Task: estimate the HSE06 with spin–orbit coupling result for positive charge carriers (holes) in monoclinic In2Sn3S7 [P21/m].
Answer: thermoelectric power (TEP) at 900 K with doping of 1e+18 per cubic centimetre 482 uV/K, thermoelectric power (TEP) at 900 K with doping of 1e+19 per cubic centimetre 424 uV/K, thermoelectric power (TEP) at 900 K with doping of 1e+20 per cubic centimetre 231 uV/K and thermoelectric power (TEP) at 900 K with doping of 1e+21 per cubic centimetre 81 uV/K

Task: estimate the PET-OMAD-S (machine-learned potential) result for tetragonal WSn2 [I4/mcm].
Answer: lowest q = 0 optical phonon frequency ν_opt (minus sign if imaginary) 100.2 cm⁻¹

Task: estimate the r²SCAN+U result for tetragonal KCuAsO4 [I-4].
Answer: convex hull distance ΔE_hull 73 meV/atom and density ρ 3.58 g cm⁻³

Q: What does PET-OMAD-S (machine-learned potential) give for Ti4WV3C4 [R3m] (remark: without LO-TO splitting)?
A: The highest optical phonon frequency at Γ is 740 cm⁻¹.

Q: What does DFT-r2SCAN give for MgSbAsO6 [P-31c] (at 600 K)?
A: The median mean free path of heat-carrying phonons is 17 nm, the median group velocity of heat-carrying phonons is 3.7 km/s and the median τ of heat-carrying phonons is 4.6 ps.

Q: What does DFT-r2SCAN give for HgHfBr6 [R-3] (remark: without LO-TO splitting)?
A: The highest optical phonon frequency at Γ is 206 cm⁻¹.

Task: estimate the DFT-HSE06 result for Si2SnGe [Cc] (-2% uniaxial strain along [001]).
Answer: a-axis length 8.162 Å, cell parameter along the b axis 8.219 Å, c-axis length 6.886 Å, density ρ 4.343 g cm⁻³, avg. NN distance rNN 2.419 Å and shortest Ge–X distance (X in the first shell) 2.406 Å

Task: estimate the r²SCAN with spin–orbit coupling result for positive charge carriers (holes) in tetragonal SrAu2F12 [P-4m2].
Answer: thermoelectric power (TEP) at 300 K with doping of 1e+18 per cubic centimetre 693 uV/K, thermoelectric power (TEP) at 300 K with doping of 1e+19 per cubic centimetre 495 uV/K, thermoelectric power (TEP) at 300 K with doping of 1e+20 per cubic centimetre 301 uV/K and thermoelectric power (TEP) at 300 K with doping of 1e+21 per cubic centimetre 136 uV/K

Q: What does DFT-r2SCAN give for triclinic CsHSeO3 [P-1]?
A: The shortest H–O bond length is 1.00 Å, the shortest Se–O bond length is 1.66 Å and the shortest Cs–O bond length is 3.07 Å.

Task: estimate the DFT-HSE06 result for C10H8Br2CdCl2N2 [P21/c].
Answer: theoretical Eg 4.67 eV

Q: What does DFT-r2SCAN give for hexagonal BaCa2Ga2Al3 [P63/mmc]?
A: The atomic volume is 24.2 Å³ per atom.

Task: estimate the DFT-r2SCAN result for trigonal CuPo [P-3m1].
Answer: magnetic moment 0.00 μ_B/atom

Task: estimate the DFT-HSE06 result for a H_{i} center in triclinic NaPr(SeO4)2 [P-1] (remark: 4f levels left out).
Answer: ε(1+/1-) − Ev 3.48 eV and Ec − ε(1+/1-) 2.30 eV

Task: estimate the r²SCAN+rVV10 with HSE06 band edges result for a Cu_{Sb} center in chalcostibite CuSbS2 [Pnma] (optimal growth conditions for forming the defect) (remark: further charges may be stable).
Answer: ΔEf(q = -1) with the Fermi energy at the VBM 1.94 eV, ΔEf(q = -2) with the Fermi energy at the VBM 2.14 eV and ΔEf(q = -4) with the Fermi energy at the VBM 4.59 eV

Task: estimate the DFT-r2SCAN result for tetragonal PbZr3O8(001) surface [I-42m] (terminated by 2 O over 2 Zr and, on the other side, terminated by 2 O over PbZr).
Answer: average surface energy of the two slab faces 1.15 J m-2, ESS − EV (filled surface states) 0.57 eV, surface LUMO depth below the bulk conduction band minimum 0.44 eV and mean direction-averaged surface stress (tensile positive) 2.4 N/m

Task: estimate the r²SCAN+rVV10 result for orthorhombic RhZn3As3 [Pca21].
Answer: magnetic moment 0.00 μ_B/atom